Task: estimate the HSE06 result for Cu vacancy in La2Cu2O2TeS (space group P4mm).
Answer: E(0/−) - E_VBM 0.03 eV and E_CBM - E(0/−) 2.27 eV